Within r²SCAN+rVV10, Sn6PTe3S2 (space group C2/m, monoclinic) is found to have a real part of the dielectric constant at a wavelength of 633 nm of -2.9 and an Im(ε) at 633 nm of 52. Within r²SCAN, Ba2MnSO6 (space group P4/mmm, tetragonal) (remark: not the ground state) is found to have a ρ of 6.087 g/cm3, an average nearest-neighbor distance of 2.047 Å, a unit cell dimension a of 3.946 Å, a c of 8.017 Å and a mean bond length between the S site and its 6 nearest neighbours of 1.869 Å. Within r²SCAN, rutile-type silicon dioxide is found to have a 3p orbital population per Si atom (occupied states) of 0.9, a centroid of the occupied Si 3p PDOS (E_VBM = 0) of -6.43 eV, a 2p orbital population per O atom (occupied states) of 5.1 and a centroid of the occupied O 2p PDOS (E_VBM = 0) of -4.38 eV. Within r²SCAN+rVV10, PbSnH2Cl8 (space group C2/m, monoclinic) is found to have a magnitude of the H quadrupole coupling constant of 0.113 MHz and a highest NQR transition frequency for H of 0.086 MHz. Within r²SCAN+rVV10, cesium tetrabromogallate (CsGaBr4) (space group Pnma, orthorhombic) is found to have a volume of 36.7 Å3/atom. Within r²SCAN, Sc3AuC (space group Pm-3m, cubic) is found to have a DOS at the Fermi level of 0.55 per eV per atom. Within r²SCAN with HSE06 band edges, interstitial H in 2-MnP4 (space group P-1) (in the growth that favours it most) is found to have a defect formation energy at mid-gap of 1.49 eV. Within r²SCAN, La3Mg (space group Imm2, orthorhombic) is found to have a cohesive energy of the solid of 3.41 eV atom⁻¹ and a ρ of 5.34 g/cm3. MgZn3S2Te2 (space group Pm, monoclinic) was studied in WC, where its electron effective mass m* equals 0.14 m_e. Within PBEsol+DMFT at 600 K with a fixed double counting, Ni2Pd4Ag (space group I4/mmm, tetragonal) (double counting: fixed, bands: pbesol, kelvin: 600) is found to have a magnetic-ion share of the DMFT DOS at the gap edge where that share is smaller (0 if gapless or if a wide band sets the gap) of 0.00 %. Within r²SCAN with HSE06 band edges, Ca vacancy in aragonite CaCO3 (space group Pnma) (in the growth that favours it most) (remark: further charges may be stable) is found to have an E_form at the VBM (q = -1) of 4.28 eV and an E_form at the VBM (q = -2) of 6.49 eV. Na3Tm2BiSe6 (space group C2/m, monoclinic) was studied in r²SCAN+rVV10 shifted to the HSE06 gap (remark: 4f levels left out), where its direct absorption onset at α = 1 μm⁻¹ equals 3.53 eV, its calculated absorption edge offset above E_g equals 0.27 eV, its direct absorption onset at α = 10 μm⁻¹ equals 3.59 eV, its absorption coefficient at 589 nm from direct transitions equals 0.00 per μm and its ideal PCE at 0.5 μm absorber thickness (direct transitions only) equals 1.1 %. UIrSi (space group Pnma, orthorhombic) was studied in r²SCAN, where its volume equals 18.3 Å3/atom. Within r²SCAN, Zr5In3 (space group Cmmm, orthorhombic) (on the lattice of Ti5In3) is found to have an average DOS within approximately ±0.2 eV of the Fermi level of 0.673 states/eV per atom. Hf4Ni4Si7 (space group I4/mmm) was studied in r²SCAN, where its Hf 5d PDOS at E_F (states/eV/Hf atom) equals 0.65, its Ni 3d PDOS at E_F (states/eV/Ni atom) equals 0.44 and its Si 3p PDOS at E_F (states/eV/Si atom) equals 0.17. Within r²SCAN, SrSiTeO6 (space group P312, trigonal) (at 300 K) is found to have a median group velocity of heat-carrying phonons along the direction of lowest thermal conductivity of 2.1 km s⁻¹ and a median lifetime of heat-carrying phonons along the direction of lowest thermal conductivity of 13 ps. NaF5 (space group I41/amd, tetragonal) was studied in PBEsol, where its volume equals 13.4 Å3/atom. Within r²SCAN+rVV10, CaIn6Te10 (space group C2, monoclinic) is found to have an energy above the convex hull of 6 meV atom⁻¹, a cohesive energy of the solid of 3.13 eV atom⁻¹, a ρ of 5.41 g/cm3 and a formation energy with SOC of -0.586 eV atom⁻¹. Within r²SCAN, BeGa2GeN4 (space group Pmn21, orthorhombic) is found to have a volume of 10.3 Å3/atom. Within PET-OMAD-S (machine-learned potential), MgBePb2P4 (space group I-4, tetragonal) (remark: without LO-TO splitting) is found to have a top zone-centre optical mode of 555 cm⁻¹. Y2Au3GaAl4 (space group P-4m2) was studied in r²SCAN, where its CIELAB lightness L* equals 76, its CIE 1976 a* coordinate equals 1, its b* value equals 0.00 and its CIELAB chroma equals 1. Sulfur on the fluorine site in Mg2(BO3)F (space group Pnma, orthorhombic) (in the growth that favours it most) was studied in r²SCAN with HSE06 band edges (remark: further charges may be stable), where its defect formation energy at mid-gap equals 2.66 eV. Within r²SCAN, CaGeSi (space group C2/m, monoclinic) is found to have a (ρλ)_max (worst transport axis) of 73.2 ×10⁻¹⁶ Ω m². MgTh8S17 (space group C2/m, monoclinic) was studied in r²SCAN, where its 6d orbital population per Th atom (occupied states) equals 2.2, its 5f orbital population per Th atom (occupied states) equals 0.6, its centroid of the occupied Th 5f PDOS (E_VBM = 0) equals -1.78 eV, its 3p orbital population per S atom (occupied states) equals 4.6 and its centroid of the occupied S 3p PDOS (E_VBM = 0) equals -2.22 eV.